Formula	Space group	System	Functional	Remark	Result
hexagonal Nd-Cd-Tl compound NdCdTl	P6_3/mmc	-	r2SCAN meta-GGA	-	L* value 76; CIE a* 0.00; b* coordinate in CIELAB colour space 0.00; chroma C* 0.00
cubic Mn6FeInO2 (manganese iron indium oxide)	Fm-3m	(001) in-plane biaxial strain of -2.4%	HSE06 hybrid DFT	-	calculated band gap E_g 0.00 eV
tetragonal Pd5InAs (palladium indium arsenide)	P4/mmm	(001) slab	r2SCAN meta-GGA	-	surface formation energy 1.50 J/m2
monoclinic CsAu2F7 (cesium gold fluoride)	C2/c	self-trapped electron polaron	r2SCAN meta-GGA	-	E_trap 0.93 eV; energy level below the conduction band minimum 2.01 eV; strain energy of the distorted lattice 1.08 eV; barrier height for site-to-site hopping 0.39 eV
monoclinic LiCa2IO6	P2_1/c	-	r2SCAN meta-GGA	-	first-neighbor distance r(I–O) 1.88 Å; first-neighbor distance r(Li–O) 2.11 Å; first-neighbor distance r(Ca–O) 2.35 Å
monoclinic Ca3Sn2PbTe6 (calcium tin lead telluride)	C2/m	(001) in-plane biaxial strain of +0.5%	DFT (PBEsol)	without LO-TO splitting	highest phonon wavenumber at q = 0 (without LO–TO splitting) 163 cm-1
cubic RhAsSe	P2_13	-	r2SCAN meta-GGA	without LO-TO splitting	highest phonon wavenumber at q = 0 (without LO–TO splitting) 274 cm-1
hexagonal Sc-Au-Ga compound ScAuGa	P-6m2	-	r2SCAN meta-GGA	-	free-carrier plasma energy without interband screening 3.88 eV; lowest principal unscreened plasma frequency 3.62 eV; lowest bulk plasmon energy 12.79 eV; plasmonic FOM (−Re ε/Im ε) at 633 nm 0.02; total solar absorptance of an opaque surface 46 %; luminous transmittance of a 10 nm thick film 28 %